At the SevenNet-l3i5 (machine-learned potential) level, Fe2Pt3Co7 (C2/m) shows a bulk modulus of 248 GPa.
At the r²SCAN+rVV10 level, Ba2Se3 (I41md) shows a bulk modulus of 35 GPa.
According to DFT-PBEsol, Na2AlGaTe4 (I-42m) has a bulk modulus of 26 GPa.
According to PET-MAD-S 1.6 (machine-learned potential), Cs2PbCl2At2 (I4/mmm) has a bulk modulus of 14 GPa.
At the DFT-r2SCAN level, SrCa2Zn9 (R-3m) shows a bulk modulus of 59 GPa.
According to DFT-r2SCAN, Ti4NiZn5 (P4/mmm) has a bulk modulus of 122 GPa.
According to DFT-r2SCAN, Sc4Co3Zn (P4/mmm) has a bulk modulus of 86 GPa.
At the DFT-r2SCAN level, Ag6Ge2O7 (P21) shows a bulk modulus of 68 GPa.
According to SevenNet-0 (machine-learned potential), CoNiGe2Si2 (R-3m) has a bulk modulus of 133 GPa.
At the r²SCAN+D3(BJ) level, ZrSSe (Pmn21) shows a bulk modulus of 35 GPa.
According to r²SCAN+rVV10, ZrTaO4 (P21/c) has a bulk modulus of 234 GPa.
At the MACE-MPA-0 (machine-learned potential) level, Co3Cu4 (R3) shows a bulk modulus of 151 GPa.
According to DFT-r2SCAN, LaY3N4 (P2/c) has a bulk modulus of 157 GPa.
According to DFT-r2SCAN, Ni9GaAl2 (P4/mmm) has a bulk modulus of 203 GPa.
At the PET-MAD-S 1.6 (machine-learned potential) level, Lu2In3Ga3N8 (P3m1) shows a bulk modulus of 147 GPa.
At the DFT-r2SCAN level, EuGe3 (P63/mmc) shows a bulk modulus of 50 GPa.
According to DFT-r2SCAN, SrAgAu2Ga2 (P-3m1) has a bulk modulus of 73 GPa.
According to DFT-PBEsol, Sc2Hf3BP3 (P63/mcm) has a bulk modulus of 150 GPa.
According to r²SCAN+U, Sr3CrNb2O9 (P-3m1) has a bulk modulus of 181 GPa.
At the DFT-r2SCAN level, W10Si3B3 (Fmm2) shows a bulk modulus of 305 GPa.
At the r²SCAN+U level, CaCoP2O7 (P-1) shows a bulk modulus of 78 GPa.
According to DFT-r2SCAN, ReSi2O3(PO4)3 (P-1) has a bulk modulus of 39 GPa.
According to r²SCAN+U, HgMnO3 (P-1) has a bulk modulus of 129 GPa.
At the DFT-r2SCAN level, CaZrSi2O7 (C2) shows a bulk modulus of 147 GPa.
At the DFT-r2SCAN level, Pd2Ag4Au3 (C2/m) shows a bulk modulus of 136 GPa.
According to DFT-r2SCAN, Rb3Y2(AsO4)3 (C2/c) has a bulk modulus of 76 GPa.
At the DFT-r2SCAN level, V3W3Mo (P-1) shows a bulk modulus of 258 GPa.
According to rVV10, MnNiPdS6 (P312) (remark: not the ground state; doubtful: it relaxed to a cell whose proportions differ from the given one's by over 8%) has a bulk modulus of 52 GPa.
At the DFT-r2SCAN level, LiEu2Ge3 (Pnnm) shows a bulk modulus of 48 GPa.
At the DFT-r2SCAN level, Zn2TeO5 (Cmcm) shows a bulk modulus of 149 GPa.
According to r²SCAN+D4, Y2Te3 (Fddd) has a bulk modulus of 34 GPa.
At the DFT-r2SCAN level, chalcopyrite CuInS2 (I-42d) shows a bulk modulus of 74 GPa. Experiment gives it a bulk modulus of 71.1 GPa (chalcopyrite).